Computed values

- Na3NpCl6 (space group R-3): r2SCAN+U electric field gradient V_zz at Cl 3.57 ×10²¹ V/m², η_Q(Cl) 0.20, magnitude of the Cl quadrupole coupling constant 7.06 MHz, maximum chlorine nuclear quadrupole resonance (NQR) frequency 3.55 MHz
- Sc2Si (space group P-62m): DFT (r2SCAN) total magnetic moment per atom 0.64 Bohr magnetons per atom
- La3MgSn12 (space group P4/mmm): DFT (r2SCAN) second-order elastic constant C11 74.8 GPa, second-order elastic constant C12 48.4 GPa, second-order elastic constant C13 49.0 GPa, second-order elastic constant C33 70.2 GPa, second-order elastic constant C44 14.2 GPa, second-order elastic constant C66 31.8 GPa
- Na2CeCuF8 (space group P-1): hybrid DFT (HSE06) computed bandgap 3.04 eV
- α-FeSO4: r2SCAN+U average Fe Bader charge 1.59 e, average S Bader charge 4.11 e, average O Bader charge -1.43 e
- C26H24N6O8 (space group P-1): r2SCAN+rVV10 shifted to the HSE06 gap direct-transition absorption onset at α = 1 × 10⁴ cm⁻¹ 3.76 eV, computed absorption edge offset above E_g 0.45 eV, direct-transition absorption onset at α = 10 × 10⁴ cm⁻¹ 4.00 eV, coefficient of direct absorption for 589 nm light 0.00 per μm, ideal solar cell efficiency for a 0.5 μm thick absorber with direct absorption only 0.7 %
- HfCo2Ga5 (space group I4/mmm): DFT (r2SCAN) atomic volume 14.2 Å³ per atom
- Rb2PdSSe (space group Imm2): PET-OMAD-S (machine-learned potential) (remark: without LO-TO splitting) ω_max(Γ) 306 cm⁻¹